Computed values

Mo3Ru2Ni (P-6m2, no. 187) | HSEsol | conventional cell volume 81.50 Å³ | number of formula units Z 1 | volume per atom 13.58 Å³
HfPdGe2 (P4/mmm, no. 123) | rev-vdW-DF2 | conventional cell volume (Z = 1) 67.35 Å³
HfSi (Cmcm, no. 63) | DFT (PBEsol) | conventional cell volume (8 atoms) 155.8 Å³
CeNi5 (P6/mmm) | r2SCAN meta-GGA | conventional cell volume (Z = 1) 80.34 Å³ | volume per atom 13.39 Å³
Fe3Co3Ni2 (P4mm, no. 99) | r2SCAN meta-GGA | conventional cell volume (8 atoms) 89.76 Å³
Ho4TeSe3 (P6_3/mmc, no. 194) | r2SCAN meta-GGA | conventional cell volume 392.0 Å³ | number of formula units Z 2 | volume per atom 24.50 Å³
BeHgSn2As4 (I-42m) | ωB97X | conventional cell volume 399.2 Å³ | number of atoms in the cell 16 | volume per atom 24.95 Å³
V15Co (Cmmm) | r2SCAN meta-GGA | conventional cell volume (32 atoms) 415.1 Å³ | volume per atom 12.97 Å³
HfNbVMoO8 (Pmmm, no. 47) | DFT (PBEsol) | conventional cell volume (12 atoms) 136.2 Å³ | volume per atom 11.35 Å³
SrAgNbO4 (Cccm, no. 66) | HSE06 hybrid DFT | conventional cell volume 852.9 Å³ | number of atoms in the cell 56
LaSeF (P6_3/mmc, no. 194) | r2SCAN+D4 | conventional cell volume 126.3 Å³ | number of formula units Z 2
Sn3PtS8 (R-3m, no. 166) | HSE06+D3 | conventional cell volume (hexagonal axes) 818.9 Å³ | number of atoms in the cell 36
CaNi2GeSi (P4/nmm, no. 129) | DFT (PBEsol) | conventional cell volume (Z = 2) 152.8 Å³
ZrTiSn2C4 (P3m1) | r2SCAN+rVV10 | conventional cell volume 123.1 Å³ | number of atoms in the cell 8
LiMn8Al3B8 (P2/m, no. 10) | r2SCAN meta-GGA | conventional cell volume 194.2 Å³ | number of formula units Z 1
TaRuZnNi (Pmmm, no. 47) | DFT (PBEsol) | conventional cell volume 54.16 Å³ | number of formula units Z 1